Ge8S3SeTe4 (R-3m) | PET-OMat-S (machine-learned potential) | cell volume (hexagonal axes) 1145 Å³ | number of formula units Z 3